First-principles data

| compound | symmetry | method | result |
|---|---|---|---|
| CaPbMo2O8 | I-4 | mBEEF | volume of the unit cell 346.2 Å³; number of atoms in the cell 24 |
| ZrSi3O8 | Cmmm | PET-OMAD-S (machine-learned potential) | volume of the unit cell (24 atoms) 217.0 Å³ |
| Sc5AlN6 | P2/m | RPBE | volume of the unit cell 135.6 Å³; number of formula units Z 1 |
| ilmenite-type ZnGeO3 | - | r²SCAN | volume of the unit cell (hexagonal axes) 295.8 Å³; number of formula units Z 6 |
| CaAu2Al | R-3m | r²SCAN | volume of the unit cell (hexagonal axes) 259.6 Å³; number of formula units Z 3 |
| Ni2CuSn | Ama2 | PBE | volume of the unit cell (16 atoms) 217.5 Å³; volume per atom 13.60 Å³ |
| TiPtSi | Pnma | PBEsol | volume of the unit cell (12 atoms) 174.5 Å³; volume per atom 14.54 Å³ |
| Cs5Rb6NaO12 | Pmm2 | PBE+D3 | volume of the unit cell 568.7 Å³; number of formula units Z 1 |